DFT results

PBE0 run on sinoite (N2OSi2), nitrogen vacancy (VN) (remark: v_N can rearrange into a lower defect) finished: (1-/2-) double acceptor level above the valence band = 6.56 eV
r²SCAN with HSE06 band edges run on γ-BLiO2, lithium vacancy (VLi) finished: full width at half maximum of the emission band at 300 K for electron capture at charge 0 = 1.01 eV
r2SCAN run on Ba6Gd2O18W3 [R-3] finished: volume = 15.1 A^3/atom
HSE06 run on Br2I2In2Pb [C2/m] finished: computed E_g^dir = 2.04 eV, computed SOC-corrected band gap = 1.72 eV, computed direct band gap with SOC = 1.76 eV
r²SCAN+rVV10 run on F8O2ReSb [P21/c], 121Sb Mössbauer resonance finished: mean isomer shift δ with respect to InSb = 9.59 mm/s
r²SCAN with HSE06 band edges run on B6F2Li2O9 [Cc], interstitial hydrogen (H_i) finished: (1+/1-) transition level above the valence band = 4.38 eV, (1+/1-) transition level below the conduction band = 3.73 eV
r2SCAN run on TaNbNi [P4/nmm] finished: density of states N(E) averaged over approximately E_F ± 0.4 eV = 0.826 states/eV per atom
r2SCAN run on Mg4PtSr [Pmma] finished: platinum 5d occupation number per atom = 9.5, occupied Pt 5d band centre relative to E_F = -3.37 eV
r2SCAN run on ScGaAlN3 [I4mm], -1.6% uniaxial strain along [001] finished: computed energy band gap = 1.22 eV
HSE06 run on ordered CdGeAs0.5P1.5 [C2] finished: computed E_g^dir = 1.43 eV
r2SCAN run on Al2HgTe4 [P-42m] finished: bulk modulus B = 34 GPa
r²SCAN + SOC run on BrCs4HSe [I4mm] finished: spin splitting of the valence band = 0.00 meV, conduction-electron spin splitting = 0.00 meV
r2SCAN run on La3Pt2Al4 [C2/m] finished: formation energy per atom = -0.87 eV atom⁻¹
r2SCAN run on AgPdScZn [F-43m] finished: imaginary part of the dielectric constant due to interband transitions at 0.5 eV = 92, imaginary part of the dielectric constant due to interband transitions at 0.75 eV = 49, imaginary part of the dielectric constant due to interband transitions at 1 eV = 26, imaginary part of the dielectric constant due to interband transitions at 1.25 eV = 10, imaginary part of the dielectric constant due to interband transitions at 1.5 eV = 5.6, imaginary part of the dielectric constant due to interband transitions at 2 eV = 2.8
HSE06 run on ZrAlO glass (atomic ratio Zr:Al:O = 18.2:18.2:63.6), silver-on-aluminum substitution (AgAl), mean across sites (remark: this method missed its lab check; a learned potential made the glass; only 3 of 6 sites gave a value) finished: 0 → +1 charge transition level above the valence band top, atoms fixed in the relaxed structure of charge state 0 = 0.11 eV, unrelaxed charge transition level, energy below E_CBM, 0 → +1 in the 0 geometry = 5.37 eV
r²SCAN+rVV10 run on KP2SbSe6(10-1) [P21] finished: E_surf = 0.20 J m⁻²
r2SCAN run on MoGa2 [Fddd], (301) surface finished: E_surf = 1.58 J m⁻²
r²SCAN with HSE06 band edges run on AgGaHg2S4 [I-42m], antisite mercury on the silver sublattice (HgAg) finished: (1+/0) donor level above the valence band = 1.18 eV, (1+/0) donor level below the conduction band = 0.01 eV
r2SCAN run on CaCu2O3 [Cmmm] (remark: has imaginary modes) finished: minimum phonon frequency (negative if imaginary) = -14 cm⁻¹, frequency of the highest phonon mode = 688 cm⁻¹, maximum ω_LO(Γ) = 688 cm⁻¹
r2SCAN run on As2MnNi7Sb2 [I4/mmm] finished: saturation magnetisation μ_0M_s = 0.27 T, spin polarization P at the Fermi energy = 10 %
r²SCAN+rVV10 run on KPd2Se3 [R-3m] finished: formation energy per atom = -0.68 eV atom⁻¹
PET-OMAD-S (machine-learned potential) run on AuGaHf [F-43m] finished: lowest ω_opt(Γ) (< 0 if imaginary) = 159.3 cm⁻¹, lattice thermal conductivity (κ_xx + κ_yy + κ_zz)/3 at 300 K = 14.74 W/m-K, mean κ_lat of the monoisotopic crystal at T = 300 K = 14.85 W/m-K
r2SCAN run on Cu2Ge2ScY [P-3m1] finished: imaginary part of the dielectric constant due to interband transitions at 0.5 eV = 27, imaginary part of the dielectric constant due to interband transitions at 0.75 eV = 30, imaginary part of the dielectric constant due to interband transitions at 1 eV = 35, imaginary part of the dielectric constant due to interband transitions at 1.25 eV = 21, imaginary part of the dielectric constant due to interband transitions at 1.5 eV = 24, imaginary part of the dielectric constant due to interband transitions at 2 eV = 16
r²SCAN with HSE06 band edges run on Li4O5W [P-1], terbium-on-lithium substitution (TbLi), Wyckoff position 2i (0.07, 0.19, 0.7) (remark: further charges may be stable) finished: number of unpaired electrons outside 4f shells in charge state +2 = 0.00, number of unpaired electrons outside 4f shells in charge state +1 = 1, number of unpaired electrons outside 4f shells in charge state -2 = 0.00